DFT results

According to r²SCAN+rVV10 with HSE06 band edges, cubic AlAs (100) with a tetragonal Cu$_{2}$ZnSnSe$_{4}$ (100) overlayer has a barrier height for holes going from Cu$_{2}$ZnSnSe$_{4}$ to AlAs of 0.53 eV and a barrier height for electrons going from AlAs to Cu$_{2}$ZnSnSe$_{4}$ of -0.69 eV. At the DFT (r2SCAN) level, tetragonal CuPt$_{2}$Fe (I4/mmm, #139) shows an iron 3d occupation number per atom of 6.4, an occupied Fe 3d band center relative to the Fermi level of -3.84 eV, a platinum 5d occupation number per atom of 9.1, an occupied Pt 5d band center relative to the Fermi level of -3.59 eV, a copper 3d occupation number per atom of 9.7 and an occupied Cu 3d band center relative to the Fermi level of -2.60 eV. According to DFT (r2SCAN), Mg2FeIr5B2 (P4/mbm) has a nearest-neighbour bond length d(Ir–B) of 2.16 Å, a nearest-neighbour bond length d(Fe–Ir) of 2.57 Å and a nearest-neighbour bond length d(Mg–B) of 2.62 Å. According to r²SCAN+D3(BJ), substitutional Sn on the P site (Sn$_\text{P}$) (next to 2 Nb and 4 Ta) in triclinic NbTaAsP (P1, #1) (sublattice concentration 1/12) (remark: doubtful: it includes the strain energy of another functional's geometry) has an energy of substitution of 3.5 eV. According to hybrid DFT (HSE06), brownmillerite Sr2In2O5 (Ima2) has a calculated minimum direct energy gap of 2.36 eV, a calculated SOC-corrected band gap of 2.35 eV, a mass density of 5.75 g/cm^3 and an energy relative to the most stable decomposition products of 28 meV/atom. According to DFT (r2SCAN), tetragonal MgY$_{3}$ (P4/mmm, #123) has a CIELAB lightness L* of 77, a CIELAB a* of 1, a yellowness (b*) of 0.00 and a C*$_{ab}$ of 1. According to MACE-MPA-0 (machine-learned potential), tetragonal SnRu$_{2}$La$_{2}$Si (P4mm, #99) has a bulk elastic modulus of 59 GPa. According to DFT (r2SCAN), rhombohedral VSc$_{6}$O$_{12}$ (0001) (R$\bar{3}$, #148) (top layer 3 O, then 3 O and 3 Sc) has a vertical relaxation of surface oxygen (negative towards the centre of the slab) of -0.08 Å.